Ba2Pt2Pd2P3 (space group I-4m2) by r2SCAN+D3(BJ)-ATM -> electronic density of states near the Fermi level (within about 0.2 eV) 0.386 states/eV per atom
Na4Cd3Se5 (space group Pnma) by r2SCAN+rVV10 -> energy above the ground-state hull 0.0 meV/atom, cohesive energy 2.86 eV atom⁻¹, mass per unit volume 4.59 g cm⁻³ [lab value: Na4Cd3Se5 (orthorhombic): density = 4.582 g/cm³ (110 K, calculated from lattice parameters)]